{"formula": "Ba1 Pd2 S4", "sg": "P21/m", "case": "V_Pd center, Wyckoff site 2e at 0.52, 0.25, 0.01, growth conditions giving the lowest defect formation energy", "xc": "r2SCAN with HSE06 band edges", "remark": "further charges may be stable", "ΔHf (EF = E_VBM + Eg/2) [eV]": 1.61}
{"formula": "SrCaO2", "sg": "I41/amd", "case": "O vacancy, in the growth that favours it most", "xc": "r2SCAN with HSE06 band edges", "remark": "further charges may be stable", "ΔHf (EF = E_VBM + Eg/2) [eV]": -0.40}
{"formula": "gittinsite (CaZrSi2O7)", "case": "Zr_Si center, at the chemical potential limit most favorable to the defect", "xc": "r2SCAN with HSE06 band edges", "ΔHf (EF = E_VBM + Eg/2) [eV]": 1.52}
{"formula": "Mg1 P1 S2 Se1", "sg": "C2/m", "case": "O_S center, at the chemical potential limit most favorable to the defect", "xc": "r2SCAN+rVV10 with HSE06 band edges", "remark": "further charges may be stable", "ΔHf (EF = E_VBM + Eg/2) [eV]": 0.78}
{"formula": "P1 S1 Se3 Y1", "sg": "P-1", "case": "Y_i center, at the chemical potential limit most favorable to the defect", "xc": "r2SCAN+rVV10 with HSE06 band edges", "remark": "further charges may be stable", "ΔHf (EF = E_VBM + Eg/2) [eV]": 2.44}
{"formula": "Hf3 O8 Sr2", "sg": "C2/m", "case": "Cl_O center, 4i, frac. coords. 0.4 0 0.54, growth conditions minimizing the defect's E_form", "xc": "r2SCAN with HSE06 band edges", "remark": "further charges may be stable", "ΔHf (EF = E_VBM + Eg/2) [eV]": -0.40}
{"formula": "Ga2 O7 Si2", "sg": "P21/c", "case": "P_Si center, at the chemical potential limit most favorable to the defect", "xc": "r2SCAN with HSE06 band edges", "ΔHf (EF = E_VBM + Eg/2) [eV]": -0.53}
{"formula": "Mg2AsN3", "sg": "Cmc21", "case": "Mg vacancy, in equilibrium with the phases into which the crystal would decompose", "xc": "r2SCAN with HSE06 band edges", "remark": "further charges may be stable", "ΔHf (EF = E_VBM + Eg/2) [eV]": 4.32}
{"formula": "orthorhombic CaZrO3", "case": "Dy_Ca center, at the chemical potential limit most favorable to the defect", "xc": "r2SCAN with HSE06 band edges", "remark": "further charges may be stable", "ΔHf (EF = E_VBM + Eg/2) [eV]": -1.67}
{"formula": "B3 O6 Y1", "sg": "Ibam", "case": "V_Y center, at the chemical potential limit most favorable to the defect", "xc": "r2SCAN with HSE06 band edges", "remark": "further charges may be stable", "ΔHf (EF = E_VBM + Eg/2) [eV]": 2.22}
{"formula": "ordered Hf0.75Zr0.25S2", "sg": "R-3m", "case": "Nb_Hf center, at the chemical potential limit most favorable to the defect", "xc": "r2SCAN+rVV10 with HSE06 band edges", "ΔHf (EF = E_VBM + Eg/2) [eV]": 0.52}
{"formula": "Ca7 F1 Nb1 O17 Si4", "sg": "Pc", "case": "V_Ca center, 2a site at x = 0, y = 0.12, z = 0, growth conditions giving the lowest defect formation energy", "xc": "r2SCAN with HSE06 band edges", "ΔHf (EF = E_VBM + Eg/2) [eV]": 1.12}
{"formula": "Ba6Sc2Al4O15", "sg": "P2/c", "case": "Mg on Al's site, site 4g at 0.25 0.25 0.05, in the growth that favours it most", "xc": "r2SCAN with HSE06 band edges", "remark": "further charges may be stable", "ΔHf (EF = E_VBM + Eg/2) [eV]": -0.44}
{"formula": "clinoenstatite (MgSiO3)", "sg": "P21/c", "case": "Pr_Mg center, Wyckoff site 4e at 0.24, 0.01, 0.46, growth conditions giving the lowest defect formation energy", "xc": "r2SCAN with HSE06 band edges", "ΔHf (EF = E_VBM + Eg/2) [eV]": 0.67}
{"formula": "Mo1 S1 Se1", "sg": "P-3m1", "case": "F_S center, at the chemical potential limit most favorable to the defect", "xc": "r2SCAN+rVV10 with HSE06 band edges", "ΔHf (EF = E_VBM + Eg/2) [eV]": 1.43}
{"formula": "Sr3SiO", "sg": "Pnma", "case": "Sr vacancy, site 4c at 0.01 0.25 0.06, in the growth that favours it most", "xc": "r2SCAN+rVV10 with HSE06 band edges", "remark": "From another starting structure this defect rearranged the whole cell, so a lower form exists, its energies are upper limits, and its levels may be wrong", "ΔHf (EF = E_VBM + Eg/2) [eV]": 1.38}